Computed values

## vanadium pentoxide (space group P4₁)
r2SCAN+U results
unit cell volume: 398.4 Å³
number of formula units Z: 4
volume per atom: 14.23 Å³